First-principles data

Formula & Space group & Functional & N(E$_F$) [per eV per atom] \\
\hline
orthorhombic V$_5$Co & Cmmm, #65 & r²SCAN & 0.94 \\
tetragonal ScPd$_4$Au$_3$ & I4/mmm, #139 & r²SCAN & 0.26 \\
HoNiGa4 & Cmcm & r²SCAN & 0.29 \\
monoclinic Cs$_2$MgU$_2$Te$_6$ & C2/m, #12 & r²SCAN+rVV10 & 0.16 \\
orthorhombic La$_2$Ir$_5$P$_3$ & Ibam, #72 & r²SCAN & 0.58 \\
orthorhombic Ce$_3$Cu$_4$Sn$_4$ & Immm, #71 & r²SCAN & 0.37 \\
orthorhombic Rh$_4$CuGa$_3$ & Pmmm, #47 & r²SCAN & 0.42 \\
tetragonal Y$_2$Pt$_4$InSn$_3$ & P-4m2, #115 & r²SCAN & 0.48 \\
monoclinic KPu$_2$F$_8$ & C2/m, #12 & r²SCAN+U & 0.76 \\
HfTaMo14 & Cmmm & r²SCAN & 0.50 \\
orthorhombic Y$_3$AgAu & Cmcm, #63 & r²SCAN & 0.54 \\
monoclinic Zr$_2$In & C2/m, #12 & r²SCAN & 0.52 \\
cubic Ni$_8$IrS$_8$ & Fm-3m, #225 & r²SCAN & 0.67 \\
trigonal ScMgB & P-3m1, #164 & r²SCAN & 0.66 \\
cubic HoIn$_3$ & Pm-3m, #221 & r²SCAN & 0.47 \\
tetragonal Cu$_{15}$Al$_4$Sn & P4/mmm, #123 & r²SCAN & 0.26 \\
orthorhombic NbFe$_3$B$_2$ & Cmmm, #65 & r²SCAN & 0.64 \\
orthorhombic AuInZrTe$_3$ & Cmcm, #63 & r²SCAN+rVV10 & 0.10 \\
hexagonal Gd$_3$Rh$_2$Cd$_3$ & P-62m, #189 & r²SCAN & 0.51 \\
tetragonal YGa$_2$Ge & P4/mmm, #123 & r²SCAN & 0.39 \\
orthorhombic Ni$_3$Pt$_3$Al$_2$ & Pmmm, #47 & r²SCAN & 0.44 \\
tetragonal TiPt$_2$Zn & I4/mmm, #139 & r²SCAN & 0.15 \\
hexagonal Fe$_2$Si & P-62m, #189 & r²SCAN & 0.42 \\
orthorhombic U$_2$Mo & Fmmm, #69 & r²SCAN & 1.53 \\
orthorhombic Ba$_2$Pt$_5$Ga$_4$ & Fmmm, #69 & r²SCAN & 0.32 \\
tetragonal LaRuPtGe$_2$ & P4/nmm, #129 & r²SCAN & 0.42 \\
tetragonal VCr$_4$Ir$_5$ & P4/mmm, #123 & r²SCAN & 1.13 \\
rhombohedral Sr$_2$Pd$_{15}$Au$_2$ & R-3m, #166 & r²SCAN & 1.04 \\
orthorhombic Sr$_4$Pt$_3$Au & Pmm2, #25 & r²SCAN & 0.28 \\
La2Rh3 & Cmce & r²SCAN & 0.90 \\
Sr2Pt2Ag & Immm & r²SCAN & 0.31 \\
La2Pt3Sn & P63/mmc & r²SCAN & 0.78 \\